[r2SCAN meta-GGA] tetragonal Ir2SrZn2 (I4/mmm): colour CIELAB (L*) = 81, colour CIELAB (a*) = 0.00, colour CIELAB (b*) = 1, colour CIELAB (C*) = 1
[r2SCAN meta-GGA] rhombohedral BaFGe (R-3m): colour CIELAB (L*) = 65, colour CIELAB (a*) = 4, colour CIELAB (b*) = -3, colour CIELAB (C*) = 5
[r2SCAN meta-GGA] beta-CNb2: colour CIELAB (L*) = 78, colour CIELAB (a*) = -1, colour CIELAB (b*) = 4, colour CIELAB (C*) = 4
[r2SCAN meta-GGA] hexagonal BaRh4Sn2Sr (P-6m2): colour CIELAB (L*) = 74, colour CIELAB (a*) = 4, colour CIELAB (b*) = -1, colour CIELAB (C*) = 4
[r2SCAN meta-GGA] Hf2Nb2Zn (I4/mmm): colour CIELAB (L*) = 78, colour CIELAB (a*) = 5, colour CIELAB (b*) = -2, colour CIELAB (C*) = 6
[r2SCAN meta-GGA] hexagonal IrMg4PtSn2 (P-6m2): colour CIELAB (L*) = 74, colour CIELAB (a*) = 3, colour CIELAB (b*) = 3, colour CIELAB (C*) = 4
[r2SCAN meta-GGA] monoclinic Ca2Ga3Pt (Cm): colour CIELAB (L*) = 78, colour CIELAB (a*) = -1, colour CIELAB (b*) = 0.00, colour CIELAB (C*) = 1
[r2SCAN meta-GGA] tetragonal AgAuPd2 (I4/mmm): colour CIELAB (L*) = 80, colour CIELAB (a*) = 0.00, colour CIELAB (b*) = 6, colour CIELAB (C*) = 6